DFT results

[r²SCAN+rVV10] Na3LiF2 in R-3m: volume of the unit cell (hexagonal axes, 36 atoms) = 617.8 Å³
[r²SCAN+D3(BJ)-ATM] YScO3 in R-3, #148: volume of the unit cell (hexagonal axes) = 388.6 Å³, number of formula units Z = 6
[PBE] fluorite-type AuGa2: volume of the unit cell = 245.0 Å³, number of atoms in the cell = 12
[MACE-MPA-0 (machine-learned potential)] PbSe2 in Fm-3m, #225: volume of the unit cell = 339.6 Å³, number of formula units Z = 4
[LDA] Ti4MnPd3 in P4/mmm, #123: volume of the unit cell (Z = 1) = 112.5 Å³
[PBE+U] MgMnSi2O6 in C2/c, #15: volume of the unit cell = 474.0 Å³, number of atoms in the cell = 40
[r2SCAN] CoNi4Cu3 in Cmmm, #65: volume of the unit cell (Z = 2) = 174.4 Å³
[SevenNet-l3i5 (machine-learned potential)] NaNb4O5F in P4/mmm, #123: volume of the unit cell (11 atoms) = 148.0 Å³
[r²SCAN+rVV10] Rb4PbP2S8 in Ibam, #72: volume of the unit cell (Z = 4) = 1627 Å³, volume per atom = 27.11 Å³
[SevenNet-l3i5 (machine-learned potential)] low-cristobalite AlPO4: volume of the unit cell = 383.0 Å³, number of atoms in the cell = 24
[PET-OMat-S (machine-learned potential)] Fe7GaAl4 in P-3m1, #164: volume of the unit cell (Z = 1) = 147.5 Å³
[PBEsol] UNi2B2C in I4/mmm, #139: volume of the unit cell (12 atoms) = 124.4 Å³
[PBEsol] PbSrZr2O6 in P4/mmm, #123: volume of the unit cell (Z = 1) = 141.2 Å³
[PBEsol] cubic SrSnO3 in Pm-3m, #221 (remark: doubtful): volume of the unit cell = 67.21 Å³, number of formula units Z = 1
[LDA] Na2TlAlCl6 in P4/mmm: volume of the unit cell = 285.6 Å³, number of formula units Z = 1, volume per atom = 28.56 Å³
[PBEsol] TiTaWAl5 in P4/mmm, #123: volume of the unit cell (Z = 1) = 124.9 Å³, volume per atom = 15.61 Å³
[r²SCAN+D4] AgCuAs2Se2 in Pmn2_1, #31: volume of the unit cell = 276.7 Å³, number of atoms in the cell = 12, volume per atom = 23.06 Å³
[MACE-MPA-0 (machine-learned potential)] InTaO4 in Cmmm: volume of the unit cell = 154.3 Å³, number of atoms in the cell = 12, volume per atom = 12.86 Å³
[r²SCAN+rVV10] TaP2 in Immm: volume of the unit cell = 192.4 Å³, number of atoms in the cell = 12
[AM05] spinel ZnGa2O4 in Fd-3m: volume of the unit cell = 588.5 Å³, number of atoms in the cell = 56
[r2SCAN] Mn3C2 in R-3c, #167: volume of the unit cell (hexagonal axes, Z = 6) = 286.2 Å³, volume per atom = 9.540 Å³
[SevenNet-0 (machine-learned potential)] Hf2SnC MAX phase in P6_3/mmc, #194: volume of the unit cell (Z = 2) = 140.4 Å³
[PBE+D3(BJ)] AuBiAsCl in R3m: volume of the unit cell (hexagonal axes) = 300.0 Å³, number of atoms in the cell = 12, volume per atom = 25.00 Å³
[LDA] Fe2Co2Pd in I4mm, #107: volume of the unit cell = 113.4 Å³, number of formula units Z = 2
[HISS] Nb2Cr3Mo in R-3m, #166: volume of the unit cell (hexagonal axes) = 257.2 Å³, number of formula units Z = 3
[LDA] Ca3PBr2Cl in P4/mmm, #123: volume of the unit cell = 181.8 Å³, number of atoms in the cell = 7
[r2SCAN] MgSnP2 in Pca21: volume of the unit cell (Z = 8) = 799.4 Å³
[r2SCAN] TaRuFeZn in F-43m, #216: volume of the unit cell = 221.3 Å³, number of formula units Z = 4
[LDA] InAs in P6_3/mmc, #194: volume of the unit cell = 88.77 Å³, number of atoms in the cell = 4
[r2SCAN] K2ZnSnSe4 in I-42m, #121: volume of the unit cell = 441.9 Å³, number of formula units Z = 2, volume per atom = 27.62 Å³
[r2SCAN] Ag3SF2 in Immm: volume of the unit cell (Z = 2) = 190.7 Å³, volume per atom = 15.89 Å³
[optB88-vdW] WP in P-6m2: volume of the unit cell = 29.56 Å³, number of formula units Z = 1